Computed values

Task: estimate the r2SCAN+rVV10 result for Tl2HgSnTe4 [I-42m, tetragonal].
Answer: K0 27 GPa

Task: estimate the r2SCAN+U result for trirutile CoTa2O6.
Answer: dω/dP of the highest-frequency phonon 4.4 cm-1/GPa, mode gamma of the highest-energy phonon 1.01, minimum mode Grüneisen parameter for frequencies at or above 50 cm-1 -5.8 and bulk modulus 206 GPa

Q: What does r2SCAN+rVV10 give for non-crystalline 51ZnO–30SiO2–19WO3 (mol%) (remark: a learned potential made the glass)?
A: The minimum thermal conductivity κ_min at 300 K from the Cahill model is 0.76 W/mK, the high-temperature minimum thermal conductivity (Cahill model) is 0.82 W/mK, the longitudinal sound velocity is 4.03 km/s and the transverse speed of sound is 2.15 km/s.

Task: estimate the r2SCAN+rVV10 result for Ba2Sn3Bi4 [P-1, triclinic].
Answer: computed fundamental gap including spin–orbit effects 0.00 eV

Q: What does the RPA on the spins' coupling (on r2SCAN+U's orbitals) give for MgMnTe2 [I-42d, tetragonal]?
A: The FM stabilisation energy in the random-phase approximation (RPA) is -25 meV per magnetic atom and the superexchange interaction via one bridging anion in the random-phase approximation is -6.1 meV.

Q: What does r²SCAN give for chromium dissolved at low concentration in Mo2RuB2 [Pnnm, orthorhombic] (remark: it replaces Mo; with a chemical potential of -0.34 eV for the replaced atom)?
A: The solution energy relative to the elemental solute is -0.01 eV.

Task: estimate the r²SCAN result for ZrCo2Ge3 [I4/mmm, tetragonal] (biaxially strained by -2% in the (001) plane).
Answer: out-of-plane strain ε⊥ for the (001) orientation 1.610 %

Task: estimate the r²SCAN result for SrPd2Sb [Pnma, orthorhombic].
Answer: optical dielectric constant (real part, 633 nm) 6.7 and ε2 at 633 nm 17